Calculations on CdHgZn6S8 (space group P3m1) with LDA yield a calculated smallest direct gap of 0.803 eV.
Calculations on AlPtNi (space group I4mm) with r2SCAN yield a mean Bader charge (Ni) of -0.80 e, a mean Bader charge (Pt) of -1.31 e and a mean Bader charge (Al) of 2.11 e.
Calculations on a (100) surface slab of AuPd (film thickness ca. 9 Å, {0001} surface in the underlying hexagonal setting) with TM yield a work function of 5.3 eV.
Calculations on CsPO2Cl2 (space group Pnma) with HSE06 yield a calculated band gap of 6.3 eV.
Calculations on Bi4IrO9 (space group R-3c) with r2SCAN yield a shear modulus of 29 GPa and a Young's modulus of 73 GPa.
With HSE06 + SOC, we obtain for holes in BaMg3TiN4 (space group Cm) a Seebeck coefficient at 900 K (doping 1e+18 per cm³) of 788 μV/K, a Seebeck coefficient at 900 K (doping 1e+19 per cm³) of 589 μV/K, a Seebeck coefficient at 900 K (doping 1e+20 per cm³) of 393 μV/K and a Seebeck coefficient at 900 K (doping 1e+21 per cm³) of 207 μV/K.
With r²SCAN+rVV10, we obtain for Au5AgBa12 (space group C2/m) an energy above hull of 28 meV/atom, a cohesive energy of 3.16 eV/atom, a density of 5.22 g/cm³ and a formation energy with spin-orbit coupling of -0.434 eV/atom.
With HSE06, we obtain for Rh6Al6SiGe2 (space group R-3) a volume of 15 Å³/atom.
Calculations on NaN3 (sodium azide) (space group I4/mcm) with HISS+SOC yield a calculated band gap of 5.5 eV.
Calculations on AgZnGaSe3 (space group Cm) (+1.5% uniaxial strain along [010]) with r²SCAN+D3(BJ)-ATM yield an energy relative to the unstrained cell of 1.034 meV/atom and a uniaxial stress, positive in tension of 0.917 GPa.
Calculations on a (3 1 0)-oriented surface of Y2O2(SO4) (yttrium oxysulphate) (space group C2/c) (top layer O, then 4 O) with r2SCAN yield a surface energy of 0.7 J/m2.
Calculations on ZnMgSi2As4 (space group Pc) with r2SCAN yield a mean distance from Mg to its 4 nearest neighbours of 2.591 Å and a mean distance from Zn to its 4 nearest neighbours of 2.479 Å.
Calculations on IrRuMgO6 (space group P-31c) with r2SCAN yield a shear modulus of 121 GPa, a Young's modulus of 306 GPa, a Poisson ratio of 0.27, a density of 7.53 g/cm³, a hydrostatic bulk modulus of 220 GPa and a universal anisotropy index of 0.70.
With r2SCAN, we obtain for cubic Laves phase Rh2Ca a density of 7.74 g/cm³, a cohesive energy of 4.76 eV/atom and a states at Fermi level of 0.84 per eV per atom.
Calculations on Al3CrO6 (space group Pc) (at 600 K) with r²SCAN+U yield a median free path (heat carriers) of 30 nm, a median speed (heat carriers) of 5.6 km/s and a median lifetime (heat carriers) of 3.9 ps.
Calculations on BaTa3Se6 (space group P63/mcm) with r²SCAN+rVV10 yield an electrons per atom (filled shells, Ba 5p) of 6.0, a band centre from the Fermi level (filled shells, Ba 5p) of -13.91 eV, an electrons per atom (filled shells, Ta 5d) of 4.0, a band centre from the Fermi level (filled shells, Ta 5d) of -2.76 eV, an electrons per atom (filled shells, Se 4p) of 4.6 and a band centre from the Fermi level (filled shells, Se 4p) of -3.57 eV.
With r²SCAN+rVV10 with HSE06 band edges, we obtain for cubic PbTiO3(110) grown on NaInSe2(10-14) a valence offset (film less substrate) of -0.683 eV and a conduction offset (film less substrate) of 0.242 eV.
Calculations on BaSiO3 (space group P21/c) with HSE06 yield a calculated band gap of 6.5 eV.
With r2SCAN, we obtain for Ni21Zr8 (space group P-1) a volume of 13 Å³/atom.
With r2SCAN, we obtain for Ni3MgLa2P4 (space group P-4m2) a states at the Fermi level of 0.30 per eV per atom.
With r2SCAN, we obtain for Tb2CuS2O12H4 (space group P21/c) (300 K) a lattice thermal conductivity in 100 nm grains of 1.8 W/(m K), a lattice thermal diffusivity of 0.91 mm²/s and an isochoric heat capacity of 2.41 MJ/(m³ K).
Calculations on Ga5Rh (space group Cmcm) with r2SCAN yield a states at the Fermi level of 0.36 per eV per atom.
Calculations on the random-alloy phase of Sc0.125Ga1.875O3 (space group C2/m) with r2SCAN yield a mean nearest neighbour distances (Ga–O) of 1.94 Å and a mean nearest neighbour distances (Sc–O) of 2.02 Å.
Calculations on La4N2Te2Se (space group C2/m) with r²SCAN+rVV10 yield an electron density of states mass of 1.8 m_e, an effective density of conduction states at 300 K of 6.2e+19 per cm³, a distance to the next conduction band of 1.07 eV, a hole mass of 0.66 m_e, a hole density of states mass of 1.1 m_e and an effective density of valence states at 300 K of 2.8e+19 per cm³.